First-principles data

Formula & Space group & Method & Remark & Least vertical distance from the electrons' band to the next, near its edge, in HSE06 [eV] \\
\hline
ilmenite-type MgSnO3 & R-3 & hybrid DFT (HSE06) & or more & 3 \\